Ni3RuAl4 [P4/mmm] by r²SCAN => 3d-projected electron count per Ni site in the occupied bands 8.9, band center ε_3d − EF of occupied Ni states -2.42 eV, 4d-projected electron count per Ru site in the occupied bands 7.7, band center ε_4d − EF of occupied Ru states -2.48 eV, 3p-projected electron count per Al site in the occupied bands 2.3, band center ε_3p − EF of occupied Al states -4.43 eV